Computed values

Within r2SCAN, tetragonal Rb5RhSO2 (space group No. 123) is found to have a cell volume V (9 atoms) of 284.1 Å³ and a volume per atom of 31.57 Å³.
tetragonal Pt5AlP (space group No. 123) was studied in optB88-vdW, where its cell volume V equals 108.8 Å³, its number of atoms in the cell equals 7 and its volume per atom equals 15.54 Å³.
MgZnO2 (space group R-3m) was studied in PBE+D3(BJ), where its cell volume V (hexagonal axes) equals 116.9 Å³ and its number of formula units Z equals 3.
Within LAK, body-centered cubic Mo is found to have a cell volume V of 32.70 Å³ and a number of atoms in the cell of 2.
Within PET-OMat-S (machine-learned potential), Ga5N2PAs2 (space group R3m) is found to have a cell volume V (hexagonal axes) of 543.2 Å³ and a number of formula units Z of 3.
UO (space group Fm-3m) was studied in BEEF-vdW, where its cell volume V (8 atoms) equals 118.3 Å³.
tetragonal VMoO5 (space group No. 85) was studied in r²SCAN0, where its cell volume V equals 186.5 Å³ and its number of atoms in the cell equals 14.
Within HSE06+D3, dehydroxylated pyrophyllite (Al2Si4O11) (space group No. 2) is found to have a cell volume V of 221.9 Å³ and a number of atoms in the cell of 17.
Within PW91, Li5Zr2 (space group R-3m) is found to have a cell volume V (hexagonal axes) of 415.1 Å³ and a number of atoms in the cell of 21.
rhombohedral Sb was studied in PBEsol, where its cell volume V (hexagonal axes) equals 178.9 Å³ and its number of atoms in the cell equals 6.
orthorhombic MoReB (space group No. 69) was studied in r2SCAN, where its cell volume V equals 282.5 Å³ and its number of formula units Z equals 8.
Within r2SCAN, YPdAg2 (space group I4/mmm) is found to have a cell volume V of 151.0 Å³ and a number of formula units Z of 2.
β-Ti was studied in PET-OMat-S (machine-learned potential), where its cell volume V equals 34.48 Å³ and its number of atoms in the cell equals 2.
Within r²SCAN+D4, orthorhombic CsLiSO4 (space group No. 62) is found to have a cell volume V of 444.9 Å³ and a number of atoms in the cell of 28.
monoclinic Sr2Hf2Ta4N9 (space group No. 12) was studied in r2SCAN, where its cell volume V equals 445.1 Å³ and its number of formula units Z equals 2.
LiCdPS4 (space group I-4) was studied in r2SCAN, where its cell volume V (14 atoms) equals 329.8 Å³.
Within PBEsol, YTi2AlC (space group P4/mmm) is found to have a cell volume V (5 atoms) of 84.08 Å³.
Within PBEsol, monoclinic NbO2 (space group No. 12) is found to have a cell volume V (Z = 8) of 319.2 Å³ and a volume per atom of 13.30 Å³.
Within optB88-vdW, rhombohedral Ga13C2 (space group No. 166) is found to have a cell volume V (hexagonal axes, Z = 3) of 922.3 Å³.
Within PBEsol, cubic Na3GaF6 (space group No. 225) is found to have a cell volume V of 538.3 Å³ and a number of formula units Z of 4.
tetragonal MoGaGe2 (space group No. 136) was studied in r2SCAN, where its cell volume V (Z = 4) equals 301.6 Å³.
Within r²SCAN+rVV10, tetragonal SrAl2Po4 (space group No. 97) is found to have a cell volume V (Z = 2) of 499.7 Å³.
Within r2SCAN, hexagonal MoN2 (space group No. 187) is found to have a cell volume V of 28.35 Å³ and a number of atoms in the cell of 3.
hexagonal VCrIr3Co3 (space group No. 187) was studied in MACE-MPA-0 (machine-learned potential), where its cell volume V (8 atoms) equals 100.9 Å³.